DFT results

Task: estimate the r²SCAN result for zinc aluminum tin phosphide (ZnAl2SnP4) (I-4, tetragonal).
Answer: G 48 GPa and elastic modulus (E) 120 GPa

Task: estimate the r²SCAN+rVV10 result for TiN(001) on Pd2Si(11−21) (Fe2P structure).
Answer: interfacial cleavage energy 1.86 J/m², W_ad (capped at 2γ_metal) 1.86 J/m², equilibrium contact angle 88 degrees and metal–substrate distance 1.95 Å